- MgBi2HfO6 (#146): TPSSh cell volume (hexagonal axes, Z = 3) 401.8 Å³, volume per atom 13.39 Å³
- CaCu3Rh4O12 (#204): r²SCAN volume of the unit cell (Z = 2) 403.2 Å³, volume per atom 10.08 Å³
- omega-WB2: PET-OMat-S (machine-learned potential) cell volume V (Z = 4) 110.8 Å³, volume per atom 9.236 Å³
- SrPbZr2O6 (#25): GGA-PBE volume of the conventional unit cell (Z = 1) 147.2 Å³
- Hg7O6Cl2 (#2): r²SCAN+D4 volume of the conventional unit cell 281.4 Å³, number of formula units Z 1
- Na2PbSnCl6 (#146): AM05 unit cell volume (hexagonal axes, 30 atoms) 869.5 Å³
- SbF3 (C2/c): r²SCAN+rVV10 cell volume 279.2 Å³, number of formula units Z 4
- Hg3Zn3S4Te2 (#8): PET-OMat-S (machine-learned potential) volume of the conventional unit cell (Z = 2) 637.1 Å³
- MgAcGeBr (#166): rVV10 unit cell volume (hexagonal axes, Z = 6) 747.1 Å³
- ScTi2BiO6 (I4mm): GGA-PBEsol cell volume (Z = 2) 284.8 Å³
- Ga2CrReO8 (#65): r²SCAN volume of the conventional unit cell (Z = 2) 248.6 Å³, volume per atom 10.36 Å³
- YGaB2O6 (#148): HSE volume of the unit cell (hexagonal axes, Z = 3) 303.9 Å³, volume per atom 10.13 Å³
- EuY3Se4 (#47): r²SCAN volume of the unit cell 198.5 Å³, number of formula units Z 1
- PbMg5Se6 (#156): MACE-MPA-0 (machine-learned potential) unit cell volume 349.2 Å³, number of formula units Z 1
- TaNb3C2P2 (#156): GGA-PBEsol unit cell volume 106.4 Å³, number of formula units Z 1
- Ge2SiO6 (P42/mnm): r²SCAN unit cell volume (18 atoms) 158.0 Å³